Computed values

strained cells' levels (r2SCAN, without spin-orbit coupling) gives Cu3SnP7 (P21/m) (temperature: 600, bands: hse06, carriers: electrons, doping: 19) a deformation potential Ξ of the conduction band of 2.0 eV.